Calculated properties

| Crystal | Symmetry | Functional | Result |
|---|---|---|---|
| LaNiCuAl2 | P4/nmm | GGA-PBEsol | unit cell volume 177.3 Å³; number of formula units Z 2; volume per atom 17.73 Å³ |
| Cu | Fm-3m | r²SCAN | unit-cell volume 45.96 Å³; number of atoms in the cell 4 |
| orthorhombic La2Zn5Pb | No. 63 | r²SCAN | volume of the conventional unit cell 702.1 Å³; number of formula units Z 4 |
| tetragonal RbNaS | No. 129 | r2SCAN+rVV10 | cell volume 163.3 Å³; number of formula units Z 2; volume per atom 27.22 Å³ |
| orthorhombic Sc2Cu | No. 63 | r²SCAN | conventional cell volume (12 atoms) 233.0 Å³ |
| cubic BAs | F-43m | DFT-LDA | volume of the unit cell 105.9 Å³; number of formula units Z 4 |
| Y3AlN4 | P-43m | GGA-PBE | unit cell volume 129.5 Å³; number of formula units Z 1 |
| cubic ThMgAg2 | No. 225 | r²SCAN | unit cell volume (Z = 4) 364.6 Å³; volume per atom 22.79 Å³ |
| tetragonal ZrRuAl5 | No. 123 | r²SCAN | cell volume 118.4 Å³; number of formula units Z 1 |
| tetragonal WCu2Zn | No. 123 | PET-OMat-S (machine-learned potential) | unit-cell volume (4 atoms) 53.76 Å³; volume per atom 13.44 Å³ |
| orthorhombic Sc2Ge5 | No. 59 | r²SCAN | cell volume 257.7 Å³; number of atoms in the cell 14 |
| orthorhombic Ca2SnSiTe6 | No. 62 | r²SCAN | unit cell volume 1530 Å³; number of formula units Z 4; volume per atom 38.24 Å³ |
| tetragonal Cl | No. 87 | DFT-LDA | conventional cell volume (16 atoms) 402.8 Å³ |
| orthorhombic Ru2Sn3Pb | No. 42 | rMS-RPBEl | unit-cell volume (24 atoms) 480.3 Å³ |
| tetragonal Ta2WB2 | No. 127 | r²SCAN | volume of the unit cell 121.6 Å³; number of formula units Z 2 |
| HfSiO4 | Cmmm | LAK | cell volume V (Z = 2) 122.4 Å³ |
| orthorhombic CsDyCdSe3 | No. 63 | rev-vdW-DF2 | conventional cell volume 743.8 Å³; number of atoms in the cell 24 |
| monoclinic CrNpSe4 | No. 10 | r2SCAN+rVV10 | volume of the unit cell 150.2 Å³; number of formula units Z 1; volume per atom 25.04 Å³ |
| Mg2NiPd | Fm-3m | r²SCAN | cell volume V (Z = 4) 235.5 Å³ |
| cubic Mg6TiO8 | No. 225 | TM | conventional cell volume 598.2 Å³; number of formula units Z 4; volume per atom 9.970 Å³ |
| orthorhombic Zr3SiO8 | No. 71 | GGA-PBEsol | unit cell volume (24 atoms) 274.6 Å³ |
| trigonal Sc2HfN3 | No. 164 | r²SCAN | cell volume V (6 atoms) 68.64 Å³ |
| tetragonal LaMnPtGe2 | No. 119 | GGA-PBEsol | unit-cell volume 186.7 Å³; number of atoms in the cell 10; volume per atom 18.67 Å³ |
| orthorhombic In2Ga2AlAs5 | No. 44 | GGA-PBEsol | unit cell volume 495.0 Å³; number of formula units Z 2 |